Simulation summary

When MgAl2O4 (P21/m, no. 11) is calculated with r2SCAN meta-GGA, the magnetic moment is 0.00 μB/formula unit.

We ran r²SCANh on CoF4 (P21/c, no. 14) and found that its magnetic moment is 3.0 μB/formula unit.

When NiFeCrO4 (Imma, no. 74) is calculated with GGA-PBE, the magnetic moment is 0.00 μB/formula unit.

When FeGe(OH)6 (P1, no. 1) is calculated with optB86b-vdW, the magnetic moment is 4.00 μB/formula unit.

We ran r2SCAN meta-GGA on LuRu2B2 (Fddd, no. 70) and found that its magnetic moment is 0.00 μB/formula unit.

When Fe2Ga9 (P21/c, no. 14) is calculated with r2SCAN meta-GGA, the magnetic moment is 0.00 μB/formula unit.

We ran r2SCAN meta-GGA on CeGe24Si11O72 (P2, no. 3) and found that its magnetic moment is 0.00 μB/formula unit.

When Te2S (Pmc21) is calculated with r²SCAN+rVV10, the magnetic moment is 0.00 μB/formula unit.

When UMn2Si2 (I4/mmm, no. 139) is calculated with r2SCAN meta-GGA, the magnetic moment is 0.00 μB/formula unit.

When Zn2Fe3CrO8 (R-3m, no. 166) is calculated with r²SCAN+U, the magnetic moment is 12.00 μB/formula unit.

When KAg3Br4 (Pm-3m) is calculated with r²SCAN+rVV10, the magnetic moment is 0.00 μB/formula unit.

When GdLa3O (P4/mmm) is calculated with LDA (VWN), the magnetic moment is 0.00 μB/formula unit.

When MnCu2Ga3 (P4/mmm, no. 123) is calculated with GGA-PBEsol (remark: another spin order may be lower), the magnetic moment is 2.45 μB/formula unit.

We ran r²SCAN+rVV10 on KGaS2 (I-42d, no. 122) and found that its magnetic moment is 0.00 μB/formula unit.

We ran OFR2 on IrCo3 (Imm2, no. 44) and found that its magnetic moment is 5.26 μB/formula unit.

We ran r²SCAN+U+rVV10 on RbCdFeCl5 (C2/c, no. 15) and found that its magnetic moment is 0.00 μB/formula unit.

We ran WC on MnCo (Pm-3m, no. 221) and found that its magnetic moment is 3.98 μB/formula unit.

When PbCeTeO6 (P212121) is calculated with GGA-PBEsol, the magnetic moment is 0.00 μB/formula unit.

We ran r2SCAN meta-GGA on HfV (P-6m2) (remark: another spin order may be lower) and found that its magnetic moment is 1.46 μB/formula unit.

When Rh2NbIn (Fm-3m, no. 225) is calculated with r2SCAN meta-GGA, the magnetic moment is 1.11 μB/formula unit.

We ran GGA-PBE on IrB (Pm-3m) and found that its magnetic moment is 0.00 μB/formula unit.

When wurtzite-stannite Cu2HgGeS4 is calculated with r²SCANh, the magnetic moment is 0.00 μB/formula unit.

When Ni3HgN (Pm-3m, no. 221) is calculated with r2SCAN meta-GGA, the magnetic moment is 0.00 μB/formula unit.

When Ni4FeO5 (I4/m) is calculated with r²SCAN+U, the magnetic moment is 0.00 μB/formula unit.